## Cd2CaSe2S in Cmc21
an optimally tuned hybrid (PBE-based) results
optimally tuned short-range exact-exchange fraction: 36.6 %
quadratic spread of the Wannier function used to tune the functional: 2.52 Å²

## ScY2H3O3 in Imm2
an optimally tuned hybrid (PBE-based) results
optimally tuned short-range exact-exchange fraction: 37.3 %
quadratic spread of the Wannier function used to tune the functional: 1.55 Å²